DFT results

compound	symmetry	method	remark	total spin moment [μB per formula unit]
NaLiAl2Te4	I-4	r²SCAN+rVV10	-	0.00
Ba2(OH)4·3H2O	Pm	r²SCAN+rVV10	-	0.00
Cs4O17Pu3Si4	C2/m, monoclinic	r²SCAN	-	10.00
Co4FePd4	C2/m, monoclinic	GGA-PBEsol	another spin order may be lower	11.66
arsenic triacetate	R3c, rhombohedral	r²SCAN+rVV10	-	0.00
MgMnPt2N	P4/mmm	LDA+SOC	not the ground state	2.06
Ga2Sn4Sr	Amm2, orthorhombic	HSE	-	0.00
B2BaRh2	I4/mmm, tetragonal	r²SCAN	-	0.00
AsCrLaO	P4/nmm, tetragonal	r²SCAN	-	0.00
La2Lu4O11Sr2	P1, triclinic	r²SCAN+rVV10	-	0.00
molybdenum ditelluride	R3m, rhombohedral	HSE06+D3	-	0.00
LaRh6Si4	P-6m2, hexagonal	r²SCAN	-	0.00